Computed values

r2SCAN + spin-orbit coupling run on monoclinic Li6Y(BO3)3 [P21/c] finished: valence-band spin splitting = 0.00 meV, valence-band spin-splitting coefficient α = 0.00 eV Å, spin splitting of the conduction band = 0.00 meV, conduction-band spin-splitting constant α = 0.00 eV Å
r2SCAN + spin-orbit coupling run on C11H19NO4 [P1] finished: valence-band spin splitting = 0.00 meV, spin splitting of the conduction band = 0.00 meV
r2SCAN + spin-orbit coupling run on orthorhombic Fr2PdSe2 [Immm] finished: valence-band spin splitting = 0.00 meV, valence-band spin-splitting coefficient α = 0.00 eV Å, spin splitting of the conduction band = 0.00 meV, conduction-band spin-splitting constant α = 0.00 eV Å
r2SCAN + spin-orbit coupling run on triclinic C10H10F6O [P-1] finished: valence-band spin splitting = 0.00 meV, valence-band spin-splitting coefficient α = 0.00 eV Å, spin splitting of the conduction band = 0.00 meV, conduction-band spin-splitting constant α = 0.00 eV Å
r2SCAN + spin-orbit coupling run on triclinic C8H20BiCuI5N [P-1] finished: valence-band spin splitting = 0.00 meV, valence-band spin-splitting coefficient α = 0.00 eV Å, spin splitting of the conduction band = 0.00 meV, conduction-band spin-splitting constant α = 0.00 eV Å
r2SCAN + spin-orbit coupling run on orthorhombic CaZn2Ti2O7 [Imm2] finished: valence-band spin splitting = 0.00 meV, spin splitting of the conduction band = 3 meV
r2SCAN + spin-orbit coupling run on Ag3GeF7 [Cm] finished: valence-band spin splitting = 7 meV, valence-band spin-splitting coefficient α = 0.06 eV Å, spin splitting of the conduction band = 0.00 meV
r2SCAN + spin-orbit coupling run on monoclinic C14H14AgClN4O6 [C2/c] finished: valence-band spin splitting = 0.00 meV, valence-band spin-splitting coefficient α = 0.00 eV Å, spin splitting of the conduction band = 0.00 meV, conduction-band spin-splitting constant α = 0.00 eV Å
r2SCAN + spin-orbit coupling run on Tl2P2S6 [Immm] finished: valence-band spin splitting = 0.00 meV, valence-band spin-splitting coefficient α = 0.00 eV Å, spin splitting of the conduction band = 0.00 meV, conduction-band spin-splitting constant α = 0.00 eV Å
r2SCAN + spin-orbit coupling run on double perovskite Sr2ScNbO6 [P21/c] finished: valence-band spin splitting = 0.00 meV, valence-band spin-splitting coefficient α = 0.00 eV Å, spin splitting of the conduction band = 0.00 meV, conduction-band spin-splitting constant α = 0.00 eV Å
r2SCAN + spin-orbit coupling run on tetragonal CsLi2NbS4 [I-42m] finished: valence-band spin splitting = 0.00 meV, valence-band spin-splitting coefficient α = 0.06 eV Å, spin splitting of the conduction band = 0.00 meV
r2SCAN + spin-orbit coupling run on monoclinic Na3In2GaO6 [C2/m] finished: valence-band spin splitting = 0.00 meV, valence-band spin-splitting coefficient α = 0.00 eV Å, spin splitting of the conduction band = 0.00 meV, conduction-band spin-splitting constant α = 0.00 eV Å
r2SCAN + spin-orbit coupling run on monoclinic AlNSeBr3 [P21/c] finished: valence-band spin splitting = 0.00 meV, valence-band spin-splitting coefficient α = 0.00 eV Å, spin splitting of the conduction band = 0.00 meV, conduction-band spin-splitting constant α = 0.00 eV Å
r2SCAN + spin-orbit coupling run on triclinic BaHfSe3 [P-1] finished: valence-band spin splitting = 0.00 meV, valence-band spin-splitting coefficient α = 0.00 eV Å, spin splitting of the conduction band = 0.00 meV, conduction-band spin-splitting constant α = 0.00 eV Å
r2SCAN + spin-orbit coupling run on tetragonal Cs2AgICl6 [I4/mmm] finished: valence-band spin splitting = 0.00 meV, valence-band spin-splitting coefficient α = 0.00 eV Å, spin splitting of the conduction band = 0.00 meV, conduction-band spin-splitting constant α = 0.00 eV Å
r2SCAN + spin-orbit coupling run on monoclinic KGeBr3 [P21/m] finished: valence-band spin splitting = 0.00 meV, valence-band spin-splitting coefficient α = 0.00 eV Å, spin splitting of the conduction band = 0.00 meV, conduction-band spin-splitting constant α = 0.00 eV Å
r2SCAN + spin-orbit coupling run on SnF2 [C2/m] finished: valence-band spin splitting = 0.00 meV, valence-band spin-splitting coefficient α = 0.00 eV Å, spin splitting of the conduction band = 0.00 meV, conduction-band spin-splitting constant α = 0.00 eV Å
r2SCAN + spin-orbit coupling run on CsTlTiCl6 [P312] finished: valence-band spin splitting = 33 meV, spin splitting of the conduction band = 2 meV
r2SCAN + spin-orbit coupling run on trigonal Bi2Ge2Se5 [P-3m1] finished: valence-band spin splitting = 0.00 meV, valence-band spin-splitting coefficient α = 0.00 eV Å, spin splitting of the conduction band = 0.00 meV, conduction-band spin-splitting constant α = 0.00 eV Å
r2SCAN + spin-orbit coupling run on monoclinic Ba3O2Br2 [C2/m] finished: valence-band spin splitting = 0.00 meV, valence-band spin-splitting coefficient α = 0.00 eV Å, spin splitting of the conduction band = 0.00 meV, conduction-band spin-splitting constant α = 0.00 eV Å
r2SCAN + spin-orbit coupling run on monoclinic Rb3AcBi2Se6 [C2/m] finished: valence-band spin splitting = 0.00 meV, valence-band spin-splitting coefficient α = 0.00 eV Å, spin splitting of the conduction band = 0.00 meV, conduction-band spin-splitting constant α = 0.00 eV Å
r2SCAN + spin-orbit coupling run on triclinic C2H24Co2N22O8 [P-1] finished: valence-band spin splitting = 0.00 meV, valence-band spin-splitting coefficient α = 0.00 eV Å, spin splitting of the conduction band = 0.00 meV, conduction-band spin-splitting constant α = 0.00 eV Å
r2SCAN + spin-orbit coupling run on orthorhombic Ca2PdF6 [Cmce] finished: valence-band spin splitting = 0.00 meV, valence-band spin-splitting coefficient α = 0.00 eV Å, spin splitting of the conduction band = 0.00 meV, conduction-band spin-splitting constant α = 0.00 eV Å
r2SCAN + spin-orbit coupling run on C18H16N14O2Zn [P-1] finished: valence-band spin splitting = 0.00 meV, valence-band spin-splitting coefficient α = 0.00 eV Å, spin splitting of the conduction band = 0.00 meV, conduction-band spin-splitting constant α = 0.00 eV Å
r2SCAN + spin-orbit coupling run on triclinic C18H15BrF3NO [P1] finished: valence-band spin splitting = 1 meV, spin splitting of the conduction band = 0.00 meV